Computed values

Calculations on GaY2CdO (P4/mmm) with r2SCAN-L yield a volume of the unit cell of 101.9 Å³, a number of atoms in the cell of 5 and a volume per atom of 20.37 Å³.
Calculations on SnCs2I6 (Fm-3m) with BEEF-vdW yield a unit-cell volume (36 atoms) of 1814 Å³.
Calculations on SnInAgTe2Se2 (P1) with PBEsol yield a volume of the unit cell of 211.7 Å³ and a number of atoms in the cell of 7.
With PBEsol, we obtain for AuKRbP (Ama2) a conventional cell volume (Z = 4) of 461.7 Å³.
Calculations on Ta4Nb4MnFe (Cmmm) with HSE06 yield a unit cell volume of 326.7 Å³ and a number of formula units Z of 2.
Calculations on Ce2TiAlO6 (P4/mmm) with PBEsol yield a unit cell volume of 112.1 Å³ and a number of atoms in the cell of 10.
Calculations on Al3LiSi6 (Pmma) with r²SCAN yield a unit cell volume of 737.2 Å³, a number of atoms in the cell of 40 and a volume per atom of 18.43 Å³.
Calculations on Ta2Mg2O7 (P-1) with MACE-MPA-0 (machine-learned potential) yield a cell volume of 143.9 Å³, a number of atoms in the cell of 11 and a volume per atom of 13.08 Å³.
Calculations on orthorhombic perovskite PbSrO3 with r²SCAN yield a volume of the conventional unit cell of 295.8 Å³, a number of formula units Z of 4 and a volume per atom of 14.79 Å³.
Calculations on SnCuCl3 (R3c) with r²SCAN yield a conventional cell volume (hexagonal axes) of 798.6 Å³ and a number of atoms in the cell of 30.
With SevenNet-0+D3(BJ) (machine-learned potential), we obtain for Zn2SrCl5F (Cm) a volume of the unit cell (Z = 2) of 475.3 Å³ and a volume per atom of 26.41 Å³.
With r²SCAN, we obtain for BiBaLi (P63/mmc) a unit cell volume (Z = 2) of 201.7 Å³.
With HSE06, we obtain for Sc5LuTl2Te10 (C2/m) a unit-cell volume of 2398 Å³ and a number of formula units Z of 4.
With r²SCAN, we obtain for AlFeCo2 (P4/mmm) a conventional cell volume (4 atoms) of 45.64 Å³ and a volume per atom of 11.41 Å³.
With PBEsol, we obtain for Sn2PbBaO6 (P4/mmm) a unit cell volume of 137.9 Å³ and a number of formula units Z of 1.
With HSE06, we obtain for NiY2Mg (Cmmm) a unit-cell volume of 189.1 Å³ and a number of formula units Z of 2.